DFT results

ZrPdSn in P63mc was studied in HSE06, where its computed energy band gap equals 0.00 eV.
Within GW (G0W0@r²SCAN), K2Be2TeS4 in C2/m (start: r²SCAN) is found to have a computed energy band gap of 3.17 eV.